Calculated properties

[HSE06 + SOC] NbNiTe5 (Cmcm): 300 K thermoelectric power (TEP) without doping = 1 μV/K, 600 K thermoelectric power (TEP) without doping = 1 μV/K, 900 K thermoelectric power (TEP) without doping = 0 μV/K